When Ta2Na2O5 [P42/mmc, no. 131] is calculated with r2SCAN, from the optical spectrum, the free-carrier plasma frequency ω_p is 3.78 eV.
When NaBe2As2 [I4/mmm] (wavelength: 633, thickness: 10) is calculated with PBEsol, from the optical spectrum, the free-carrier plasma frequency ω_p is 5.23 eV.
When Ni12Sc2P7 [P-6, no. 174] is calculated with r2SCAN, from the optical spectrum, the free-carrier plasma frequency ω_p is 1.80 eV.
We ran r2SCAN, from the optical spectrum on ReO2F [Imma, no. 74] (wavelength: 633, thickness: 10) and found that its free-carrier plasma frequency ω_p is 5.17 eV.